Computed values

Ba2NbWO6 (Fm-3m); r2SCAN+U and HSE06; strongest IR peak position 526 1/cm; IR intensity of the most intense mode 6777 km/mol; ΣI_IR 13806 km/mol; highest longitudinal-optic (LO) polar mode frequency 640 1/cm
orthorhombic CaIn2Se4 (Cccm); r2SCAN+rVV10 and r2SCAN; strongest IR peak position 158 1/cm; IR intensity of the most intense mode 379 km/mol; ΣI_IR 1717 km/mol; highest longitudinal-optic (LO) polar mode frequency 245 1/cm
monoclinic SrLaFeRuO6 (Pc); r2SCAN+U and HSE06; strongest IR peak position 560 1/cm; IR intensity of the most intense mode 1515 km/mol; ΣI_IR 13297 km/mol; highest longitudinal-optic (LO) polar mode frequency 741 1/cm
monoclinic Yb(OH)2Cl (P21/m); r2SCAN+rVV10 and HSE06; strongest IR peak position 3681 1/cm; IR intensity of the most intense mode 998 km/mol; ΣI_IR 3191 km/mol; highest longitudinal-optic (LO) polar mode frequency 3712 1/cm
orthorhombic TlIn3F10 (Pmma); DFT (r2SCAN); strongest IR peak position 521 1/cm; IR intensity of the most intense mode 438 km/mol; ΣI_IR 3356 km/mol; highest longitudinal-optic (LO) polar mode frequency 587 1/cm
triclinic La4FeGa3O12 (P-1); r2SCAN+U and HSE06; strongest IR peak position 265 1/cm; IR intensity of the most intense mode 2916 km/mol; ΣI_IR 18840 km/mol; highest longitudinal-optic (LO) polar mode frequency 684 1/cm
monoclinic CoVS3 (P21/m); r2SCAN+rVV10 and HSE06; strongest IR peak position 316 1/cm; IR intensity of the most intense mode 206 km/mol; ΣI_IR 846 km/mol; highest longitudinal-optic (LO) polar mode frequency 418 1/cm
orthorhombic LaTiO3 (Pnma); PBEsol+U; strongest IR peak position 341 1/cm; IR intensity of the most intense mode 692 km/mol; ΣI_IR 5214 km/mol; highest longitudinal-optic (LO) polar mode frequency 656 1/cm